Calculations on BaF₂(110) with a CuAl(112̄) overlayer with r2SCAN+rVV10 yield a shortest distance across of 1.81 Å and an interface dipole of 2.35 eV. With r2SCAN+rVV10, we obtain for Im-3m Fe(110) on C2/c LuNbO4(22-1) a shortest distance across of 1.98 Å and an interface dipole of 0.26 eV. With r2SCAN+rVV10, we obtain for Im-3m Fe(110) on I-42d CuGaSe2(110) a shortest distance across of 2.39 Å and an interface dipole of 0.747 eV. With r2SCAN+rVV10, we obtain for Im-3m W(110) on P4mm PbTiO3(100) a shortest distance across of 2.05 Å and an interface dipole of 1.31 eV.